compound, space group, theory, remark, result
hexagonal LaGe₂, P6/mmm, r2SCAN, -, unit-cell volume 72.57 Å³; number of atoms in the cell 3
monoclinic Sn₄Zn₄Ca₂SrBa, C2/m, r2SCAN, doubtful: it relaxed to a cell whose proportions differ from the given one's by over 8%, unit cell volume (24 atoms) 656.4 Å³
tetragonal InZnTiZr, P4mm, HSE06, -, cell volume 74.66 Å³; number of formula units Z 1
orthorhombic Ta₂ZrGe₆, C222, PBEsol, -, volume of the unit cell (Z = 2) 294.0 Å³
CuGaGeS4, I-4, HSEsol, -, volume of the conventional unit cell 274.5 Å³; number of atoms in the cell 14
AlB2-type NbB₂, P6/mmm, WC, -, unit cell volume (3 atoms) 27.36 Å³
cubic Al₃BN₄, P4̄3m, PET-OMat-S (machine-learned potential), -, unit cell volume 75.17 Å³; number of formula units Z 1
rhombohedral Hf₂CSn, R3̄m, MACE-MPA-0 (machine-learned potential), -, "unit cell volume (hexagonal axes, 12 atoms) 210.0 Å³"
tetragonal BeNaAs, P4/nmm, SevenNet-0 (machine-learned potential), -, unit-cell volume (Z = 2) 106.4 Å³; volume per atom 17.73 Å³
rhombohedral Dy₉B₅S₂₁, R3, r2SCAN, -, cell volume V (hexagonal axes) 4108 Å³; number of atoms in the cell 210
monoclinic VLiO₃, P2₁/c, r2SCAN, -, volume of the conventional unit cell 470.0 Å³; number of atoms in the cell 40
monoclinic Ni₃CoSi₄, Pm, PBE, -, conventional cell volume (Z = 1) 96.78 Å³